With r2SCAN meta-GGA, we obtain for LiHgB3O6 (P21/c, #14) a magnetization M of 0.00 μB per atom.
Calculations on Hf2SnTe2 (R-3m, #166) with r2SCAN+rVV10 yield a magnetization M of 0.00 μB per atom.
With r2SCAN+rVV10, we obtain for LiSnS2 (P-3m1, #164) a magnetization M of 0.00 μB per atom.
Calculations on PbCdO3 (Pm-3m) with r2SCAN+rVV10 yield a magnetization M of 0.00 μB per atom.
With r2SCAN meta-GGA, we obtain for 2H-tantalum ditelluride a magnetization M of 0.00 μB per atom.
With r2SCAN+U, we obtain for Li6Mn3O2F8 (P-4m2, #115) a magnetization M of 0.00 μB per atom.
With r2SCAN meta-GGA, we obtain for FeC2N4H2 (Pnnm, #58) a magnetization M of 0.00 μB per atom.
Calculations on vacancy-ordered double perovskite potassium hexachlorotitanate with r2SCAN meta-GGA yield a magnetization M of 0.00 μB per atom.
With r2SCAN+rVV10, we obtain for CrB-type ScSi (Cmcm) a magnetization M of 0.00 μB per atom.
Calculations on Li2CrMoO4 (R-3m, #166) with r2SCAN+U yield a magnetization M of 0.00 μB per atom.
With DFT (PBEsol), we obtain for ordered Fe3NiAs1.5P0.5 (Pm, #6) a magnetization M of 0.66 μB per atom.
Calculations on RbAg2TaSe4 (Ama2, #40) with r2SCAN+rVV10 yield a magnetization M of 0.00 μB per atom.
With DFT (PBE), we obtain for Ti3Rh (Fm-3m) a magnetization M of 0.00 μB per atom.
With r2SCAN meta-GGA, we obtain for LuCrB4 (Pbam) a magnetization M of 0.00 μB per atom.
Calculations on Ni2ScO4 (I41/a, #88) with r2SCAN meta-GGA yield a magnetization M of 0.00 μB per atom.
Calculations on magnesium selenate (MgSeO4) (Cmcm, #63) with r2SCAN meta-GGA yield a magnetization M of 0.00 μB per atom.
With r2SCAN+U, we obtain for CoThI4Br2 (C2, #5) (remark: the magnetic order is undecided) a magnetization M of 0.00 μB per atom.
With r2SCAN meta-GGA, we obtain for ScAu4Sn4 (P3m1, #156) a magnetization M of 0.00 μB per atom.
With r2SCAN+rVV10, we obtain for LuOI (P4/ncc) a magnetization M of 0.00 μB per atom.
With r2SCAN+rVV10, we obtain for K2NiH5 (P4/mmm, #123) a magnetization M of 0.00 μB per atom.
With HSE06 hybrid DFT, we obtain for Li7Lu8AuO16 (Pm, #6) a magnetization M of 0.00 μB per atom.
With r2SCAN meta-GGA, we obtain for Tm2In (Cmmm, #65) (remark: 4f moments left out) a magnetization M of 0.00 μB per atom.
Calculations on LiVMoF6 (R3, #146) with r2SCAN+U yield a magnetization M of 0.00 μB per atom.
Calculations on TbCoSi2 (Cmcm, #63) with DFT (PBE) (remark: 4f moments left out) yield a magnetization M of 0.00 μB per atom.
Calculations on K8Pb (R-3, #148) with r2SCAN meta-GGA yield a magnetization M of 0.00 μB per atom.
Calculations on MgPdSn (Pnma, #62) with DFT (PBE) yield a magnetization M of 0.00 μB per atom.
With r2SCAN+rVV10, we obtain for HeLaOBr (P4/nmm, #129) a magnetization M of 0.00 μB per atom.
With DFT (PBEsol), we obtain for potassium hexachloromolybdate(III) (K3MoCl6) (Fm-3m, #225) a magnetization M of 0.30 μB per atom.
With DFT (PBE), we obtain for strontium thioaluminate (SrAl2S4) (Cccm, #66) a magnetization M of 0.00 μB per atom.
With r2SCAN meta-GGA, we obtain for CsV4Sb12 (Im-3, #204) a magnetization M of 0.00 μB per atom.
Calculations on Na7NbSiSe8 (P-4, #81) with r2SCAN meta-GGA yield a magnetization M of 0.00 μB per atom.
With r2SCAN meta-GGA, we obtain for Mg4Al4Si3 (Immm, #71) a magnetization M of 0.00 μB per atom.